Calculated properties

[r2SCAN] CdGa4As4S (R3m): stiffness coefficient c11 = 130 GPa, stiffness coefficient c12 = 41.0 GPa, stiffness coefficient c13 = 34.8 GPa, stiffness coefficient c33 = 145 GPa, stiffness coefficient c44 = 33.2 GPa, stiffness coefficient c14 = -10.9 GPa